Calculated properties

gupeiite (triiron silicide) by TPSS -> unit cell volume (Z = 4) 171.1 Å³
K₃Cu₂MgF₉ (P4/nbm) by r2SCAN -> unit-cell volume 390.6 Å³, number of atoms in the cell 30
Hf₂Zr₃N₄ (C2/m) by r2SCAN -> volume of the unit cell 238.0 Å³, number of formula units Z 2
SbSI (antimony sulphoiodide) (Pnma) by PBE+D3(BJ) -> unit-cell volume (12 atoms) 345.9 Å³, volume per atom 28.83 Å³